Computed values

| Crystal | Symmetry | System | Theory | Remark | Result |
|---|---|---|---|---|---|
| hexagonal Li3Sb | P63/mmc | - | r2SCAN | - | centroid of the Li-projected phonon DOS 282 cm⁻¹; centroid of the Sb-projected phonon DOS 96 cm⁻¹ |
| Ta$_{3}$FeN | Cmcm, no. 63 | - | r2SCAN | metallic, and in good metals electrons carry most of the heat | B/G 2.01; speed of sound (longitudinal) 5.34 km/s; shear sound velocity 2.92 km/s; average speed of sound 3.25 km/s; Debye temperature 404 K; κ$_{ph}$,min 1.1 W/m-K |
| KRa$_{2}$BiO$_{5}$ | Immm, no. 71 | - | HSE06 | - | calculated direct band gap 2.68 eV; bandgap calculated with spin–orbit coupling (SOC) 2.61 eV; calculated lowest direct bandgap including spin-orbit interaction 2.67 eV |
| S impurity on the Si site at the interface between C54-phase TiSi$_{2}$(010) and Si(001) | - | impurity sheet density 1.35×10¹⁴ cm⁻² | r2SCAN | the contact is strongly strained; an idealized interface; this method failed its lab check | relative energy E$_{rel}$ on an interior Si lattice site (main interface site taken as zero) 2.59 eV; ΔE (interstitial in Si bulk minus main interface site) 2.71 eV; substitutional impurity energy in the seventh atomic plane of silicon, referenced to the principal interface site 2.54 eV; relative energy (Si site in the 3rd Si atomic layer vs. main interface site) 0.53 eV; energy on the substitutional site in the first atomic layer of Si relative to the main interface site 0.00 eV; substitutional impurity energy on the Si site in the second atomic layer of C54-TiSi$_{2}$, relative to the main interface site 0.05 eV |
| Y5Zn2Al | I4/mcm | - | r2SCAN | - | DOS at E$_{F}$ 0.91 per eV per atom |
| Ga2TeSe2 | I41md | interstitial Se | HSE06 | - | trap level E$_{t}$ − E$_{v}$ (+/0) 0.21 eV; trap depth E$_{c}$ − E$_{t}$ (+/0) 2.31 eV; trap level E$_{t}$ − E$_{v}$ (0/2-) 2.24 eV; trap depth E$_{c}$ − E$_{t}$ (0/2-) 0.29 eV |
| HoCuS$_{2}$ | Pnma, no. 62 | H$_\text{i}$, at the defect's most favorable μ limit | r2SCAN with HSE06 band edges | - | defect formation energy at the valence band maximum (q = +1) 0.38 eV; defect formation energy at the valence band maximum (q = 0) 2.41 eV; defect formation energy at the valence band maximum (q = -1) 3.58 eV; defect formation energy at the valence band maximum (q = -2) 6.67 eV |
| La$_{5}$Sn$_{3}$Cl | P6$_{3}$/mcm, no. 193 | - | r2SCAN | - | local magnetic moment on Sn -0.07 μ_B |
| V$_{3}$B$_{2}$ | P4/mbm, no. 127 | S at infinite dilution | r2SCAN | it replaces B; with a chemical potential of -1.99 eV for the replaced atom | solution energy E$_{sol}$ (elemental solute reference) -1.62 eV |
| RaBiO$_{2}$Br | Cmcm, no. 63 | - | r2SCAN+rVV10 | - | per-atom electron population of the occupied Br(4p) states 5.7; Br 4p-band center vs. VBM (occupied states) -1.88 eV |
| AlFeB2O6 | R-3 | - | PBEsol | not the ground state | lowest optical-branch frequency at the BZ center (negative for an imaginary mode) 221.5 cm⁻¹ |
| Y$_{3}$RuIn$_{3}$Ge$_{2}$ | P$\bar{6}$2m, no. 189 | - | r2SCAN | - | elastic stiffness constant C$_{11}$ 149 GPa; elastic stiffness constant C$_{12}$ 47.9 GPa; elastic stiffness constant C$_{13}$ 62.3 GPa; elastic stiffness constant C$_{33}$ 153 GPa; elastic stiffness constant C$_{44}$ 69.5 GPa |